Calculated properties

When Hf4Ta3 [Imm2] is calculated with DFT-LDA, the volume of the conventional unit cell (14 atoms) is 268.8 Å³. We ran HSE06 hybrid DFT on aluminum vanadate (AlVO4) [P3121] and found that its unit cell volume (18 atoms) is 301.9 Å³ and its volume per atom is 16.77 Å³. We ran r2SCAN meta-GGA on Gd12Ru2Cu3Ag2 [Imm2] and found that its cell volume is 980.4 Å³ and its number of atoms in the cell is 38. When SrAl4S7 [Pmn21] is calculated with r2SCAN meta-GGA, the volume of the unit cell (Z = 2) is 555.6 Å³ and the volume per atom is 23.15 Å³. When YZrAl [P4/nmm] is calculated with DFT (PBEsol), the unit cell volume (Z = 2) is 144.2 Å³. When Ag2SnH6 [Fm-3m] is calculated with r²SCAN+SOC, the cell volume (36 atoms) is 396.3 Å³. We ran Stillinger-Weber (force field) on Cd5HgS2Se4 [P3m1] and found that its unit cell volume is 321.3 Å³ and its number of atoms in the cell is 12. When TaGeSe2 [P-6m2] is calculated with PET-MAD-S 1.6 (machine-learned potential), the unit cell volume (4 atoms) is 88.84 Å³. We ran HSE06 hybrid DFT on Ti2O3 [Immm] and found that its volume of the conventional unit cell (Z = 2) is 103.9 Å³. When Ag3Cu3Al2 [Pm] is calculated with DFT-LDA, the cell volume is 109.6 Å³, the number of formula units Z is 1 and the volume per atom is 13.70 Å³. When Zr4Ga3Al [Pmm2] is calculated with HSE06 hybrid DFT, the unit cell volume is 155.2 Å³ and the number of formula units Z is 1. We ran DFT (PBE) on B1 yttrium nitride and found that its unit-cell volume (Z = 4) is 118.0 Å³ and its volume per atom is 14.75 Å³. When ordered InSe0.5S0.5 [P1] is calculated with HSE06+D3 (remark: doubtful: it relaxed to a cell whose proportions differ from the given one's by over 8%), the conventional cell volume is 107.3 Å³, the number of atoms in the cell is 4 and the volume per atom is 26.83 Å³. We ran r2SCAN meta-GGA on CoAgAl6 [P-6m2] and found that its volume of the conventional unit cell is 124.6 Å³, its number of atoms in the cell is 8 and its volume per atom is 15.57 Å³. We ran DFT (PBEsol) on Ag2Ir5 [I4/mmm] and found that its conventional cell volume (14 atoms) is 206.4 Å³. When Eu2ZnSe3 [I4/mmm] is calculated with SevenNet-0 (machine-learned potential), the unit cell volume is 315.1 Å³, the number of atoms in the cell is 12 and the volume per atom is 26.26 Å³. When Y8Si [P-3m1] is calculated with r2SCAN meta-GGA, the unit-cell volume (9 atoms) is 287.5 Å³. We ran r²SCANh on tetraberyllium boride (Be4B) [P4/nmm] and found that its unit-cell volume (10 atoms) is 78.40 Å³ and its volume per atom is 7.840 Å³. We ran r2SCAN meta-GGA on Eu3Mg5Si5 [Pnma] and found that its cell volume V is 1147 Å³ and its number of atoms in the cell is 52. We ran rev-vdW-DF2 on ordered Hf0.5Zr0.5S2 [I-4m2] and found that its volume of the conventional unit cell is 275.1 Å³ and its number of atoms in the cell is 12. We ran r2SCAN meta-GGA on CaCoB4 [Pbam] and found that its unit cell volume is 223.7 Å³ and its number of atoms in the cell is 24. We ran r2SCAN meta-GGA on OsPTe [P21/c] and found that its cell volume V (12 atoms) is 226.1 Å³. When SrCu(SO3)2 [C2/c] is calculated with r2SCAN meta-GGA, the unit cell volume is 539.2 Å³ and the number of atoms in the cell is 40. When C12H8N2O4S3 [P-1] is calculated with r²SCAN+rVV10, the volume of the unit cell is 645.0 Å³, the number of atoms in the cell is 58 and the volume per atom is 11.12 Å³.